Computed values

r2SCAN+DMFT at 600 K, paramagnetic gives nickel(III) oxide [R-3c] (double counting: following, bands: r2scan, kelvin: 600) a calculated energy gap of the paramagnetic state from dynamical mean-field theory of 0.0 eV, a largest screened local moment along one axis from paramagnetic DMFT of 0.68 μB and a largest single-axis instantaneous local moment from dynamical mean-field theory of 1.41 μB.